Computed values

formula	space group	system	theory	result	observed
CuIn3P2S2	P-4m2, tetragonal	absolute temperature 300 K	DFT-r2SCAN	κph 8.0 W/m·K; lattice thermal conductivity κl in the absence of isotopic disorder 8.0 W/m·K; lattice thermal conductivity at a crystallite size of 100 nm 3.7 W/m·K; phonon thermal diffusivity Dph 5.0 mm²/s; isochoric heat capacity Cv 1.61 MJ/(m³ K); heat-capacity-weighted anharmonic phonon linewidth as a percentage of frequency 1.7	-
BaBe2PAs	I4mm	-	DFT-HSE06	theoretical direct band gap 0.810 eV	-
C11H12CuMoN2O9P2	P-1, triclinic	-	r²SCAN+rVV10	closest H–O contact distance 0.98 angstrom; closest H–C contact distance 1.08 angstrom; closest N–C contact distance 1.33 angstrom; closest P–O contact distance 1.49 angstrom; closest Mo–O contact distance 1.69 angstrom; closest Cu–O contact distance 1.93 angstrom	-
Na2Cr2SbS6	C2/m	-	DFT-r2SCAN	effective density of states in the valence band at 300 K 1.7e+20 cm⁻³; E(VB) − E(VB−1) in the spin channel of the valence-band maximum 1.22 eV; energy separation between the spin-up and spin-down valence-band maxima 1.08 eV	-
Y12Pd6In	Im-3, cubic	-	DFT-r2SCAN	wavelength of the reflectance dip 520 nm; dip reflectivity R_dip 51 %	-
FeRuO4	P21/c	-	r²SCAN+U and HSE06	low-frequency dielectric constant 40.9	-
Sc3SiSe2	Immm, orthorhombic	-	DFT-r2SCAN	r2SCAN square-wire resistivity ρ (w = 8 nm, T = 300 K) 28.6 micro-ohm cm	-
P-4m2 Si3Ge (110) [diamond structure (100)]/Pnma Sb2Se3 (100) junction	-	-	r²SCAN+rVV10	smallest cross-interface atomic separation 2.23 angstrom; interface dipole -0.62 eV	-
FeSb2O4	P42/mbc	-	r²SCAN+U	density ρ 5.40 g cm⁻³; energy above the convex hull of competing phases -15 meV atom⁻¹	density = 5.53 g/cm³ (schafarzikite, single crystal)
GeTiO4	Cc, monoclinic	+1% biaxial strain parallel to (100)	DFT-r2SCAN	volume per atom 20.6 Å³/atom	-
Ag5Cu3	I4mm, tetragonal	-	DFT-HSE06	minimum optical phonon frequency ω_min at the Γ point (imaginary modes negative) 83.04 cm^-1	-
BiSc2TeO8	Cmmm, orthorhombic	-	DFT-r2SCAN	ε′(633 nm) 3.8; ε2 at 633 nm 0.61	-
BiTa2O6F	Imma	-	DFT-r2SCAN	volume per atom 14.3 Å³/atom	-
Ni3Cu2	R-3m, rhombohedral	-	DFT-r2SCAN	logarithmic volume derivative of the magnetic moment 2.47; B 190 GPa	-
Ca	R-3m, rhombohedral	-	DFT-r2SCAN	mean Ca Bader volume 37.5 Å3	-
La2Ga2O2Se3S	Pmc2_1, orthorhombic	-	DFT-r2SCAN	mean nearest-neighbour distance of Se 2.353 angstrom	-